Computed values

Q: What does EAM (force field) give for CuAu3 [Pm-3m]?
A: The cell volume (4 atoms) is 61.21 Å³ and the volume per atom is 15.30 Å³.

Q: What does r2SCAN give for Pt3Mn2Ti [Cmmm] (remark: not the ground state; doubtful)?
A: The unit cell volume is 361.1 Å³ and the number of formula units Z is 4.

Task: estimate the SevenNet-0 (machine-learned potential) result for Ga8P7Sb [Cm].
Answer: volume of the unit cell 694.0 Å³ and number of formula units Z 2

Q: What does PBEsol give for ZnCdMgO3 [P2_1/m]?
A: The unit-cell volume is 128.9 Å³, the number of formula units Z is 2 and the volume per atom is 10.74 Å³.

Task: estimate the HSE06 result for InIrY [C2/m].
Answer: cell volume V 264.5 Å³, number of atoms in the cell 12 and volume per atom 22.05 Å³

Q: What does r2SCAN+rVV10 give for AlNdCaO4 [Cmcm]?
A: The unit cell volume (Z = 4) is 325.6 Å³ and the volume per atom is 11.63 Å³.

Task: estimate the PET-OMAD-S (machine-learned potential) result for Mg2STe [P3m1].
Answer: conventional cell volume 110.0 Å³ and number of formula units Z 1

Q: What does GAM give for Ca2Ag3In [Cm]?
A: The volume of the unit cell is 319.0 Å³ and the number of atoms in the cell is 12.

Task: estimate the r2SCAN result for Ta3Zr4C3N5 [Cm].
Answer: conventional cell volume 371.1 Å³, number of formula units Z 2 and volume per atom 12.37 Å³

Q: What does r2SCAN give for Gd3Ag2Al7 [R-3m]?
A: The unit-cell volume (hexagonal axes) is 705.2 Å³ and the number of atoms in the cell is 36.

Q: What does r2SCAN give for Bi2PtNi [P-3m1]?
A: The volume of the conventional unit cell (4 atoms) is 84.60 Å³.

Q: What does MACE-MPA-0 (machine-learned potential) give for Ta2LuYO8 [C2]?
A: The unit cell volume (Z = 2) is 295.8 Å³.

Task: estimate the PET-MAD-S 1.6 (machine-learned potential) result for VMnP2 [Pmn2_1].
Answer: unit cell volume 97.50 Å³, number of formula units Z 2 and volume per atom 12.19 Å³

Q: What does PET-OMat-S (machine-learned potential) give for In2Al2SbAs3 [Cm]?
A: The conventional cell volume is 446.9 Å³ and the number of formula units Z is 2.

Task: estimate the r2SCAN+rVV10 result for TcHg10PbTe4S8 [P1].
Answer: unit-cell volume (Z = 1) 679.7 Å³

Q: What does r2SCAN+D3(BJ) give for Ta2Te [P4/nmm]?
A: The volume of the conventional unit cell (Z = 2) is 128.2 Å³ and the volume per atom is 21.36 Å³.

Q: What does r2SCAN give for LaSnO2Br [Fmm2]?
A: The unit cell volume (60 atoms) is 1195 Å³ and the volume per atom is 19.92 Å³.

Q: What does PBEsol give for BiAlS [Pnma]?
A: The unit cell volume (12 atoms) is 307.2 Å³ and the volume per atom is 25.60 Å³.

Q: What does SCAN give for CsCl-type AlPt?
A: The unit-cell volume (2 atoms) is 27.85 Å³.

Q: What does PET-OMAD-S (machine-learned potential) give for Sn6Si3Ge [Imm2]?
A: The unit cell volume is 570.4 Å³ and the number of formula units Z is 2.

Task: estimate the SevenNet-0+D3(BJ) (machine-learned potential) result for GaInSeS [P3m1].
Answer: unit cell volume 100.7 Å³, number of formula units Z 1 and volume per atom 25.17 Å³

Task: estimate the r2SCAN result for Cd3Sm [I4/mmm].
Answer: conventional cell volume (16 atoms) 384.3 Å³

Task: estimate the PBE result for Ga3ZnHf [P4/mmm].
Answer: unit-cell volume 175.9 Å³ and number of formula units Z 2

Q: What does r2SCAN+U give for RhCoBaO6 [P1]?
A: The unit-cell volume is 126.8 Å³ and the number of formula units Z is 1.